DFT results

Compound & Symmetry & Method & Remark & Result \\
\hline
La₆SbAs₂Te₃ & C2/m & r2SCAN+rVV10 & - & cell volume 779.3 Å³; number of atoms in the cell 24 \\
TaCu₂KS₄ & Ama2 & r2SCAN+rVV10 & - & cell volume 731.8 Å³; number of atoms in the cell 32 \\
V5Cu4Ga4 & I4/m & DFT (PBE) & - & cell volume 359.3 Å³; number of formula units Z 2; volume per atom 13.82 Å³ \\
Al₃Y₉SO₂ & P-3m1 & HSE06 hybrid DFT & - & cell volume 340.4 Å³; number of atoms in the cell 15; volume per atom 22.69 Å³ \\
LuLaO₃ & P3m1 & MACE-MPA-0 (machine-learned potential) & - & cell volume (Z = 1) 73.37 Å³ \\
InAlMgSiO₆ & R3 & MACE-MPA-0 (machine-learned potential) & - & cell volume (hexagonal axes) 297.6 Å³; number of atoms in the cell 30 \\
Li₂B₃C₃ & P6₃/mcm & DFT (PBE) & - & cell volume 137.4 Å³; number of formula units Z 2; volume per atom 8.590 Å³ \\
Al₄Zn₃Mg₃N₈ & C2 & DFT (PBEsol) & - & cell volume 402.5 Å³; number of formula units Z 2 \\
Ba₄SbP & P4/mmm & r2SCAN+rVV10 & - & cell volume 247.0 Å³; number of formula units Z 1; volume per atom 41.17 Å³ \\
PdV₄ & I4/m & r2SCAN+rVV10 & - & cell volume (10 atoms) 133.8 Å³; volume per atom 13.38 Å³ \\
Sn₂Zn₃Ag₃ & Pmm2 & PET-MAD-S 1.6 (machine-learned potential) & doubtful: it relaxed to a cell whose proportions differ from the given one's by over 8% & cell volume (8 atoms) 147.4 Å³; volume per atom 18.42 Å³ \\
KLi3ThO4 & Pnma & r2SCAN meta-GGA & - & cell volume (36 atoms) 493.2 Å³ \\
Al₄GaN₅ & R3m & r2SCAN+rVV10 & - & cell volume (hexagonal axes) 316.8 Å³; number of atoms in the cell 30; volume per atom 10.56 Å³ \\
Al₂BeGe₂As₄ & P-4 & r2SCAN+rVV10 & - & cell volume (Z = 8) 1537 Å³; volume per atom 21.35 Å³ \\
HfBaN₂ & P4/nmm & DFT (PBEsol) & - & cell volume (8 atoms) 140.0 Å³ \\
NiAs-type NiBi & P63/mmc & SevenNet-l3i5 (machine-learned potential) & - & cell volume (Z = 2) 79.03 Å³ \\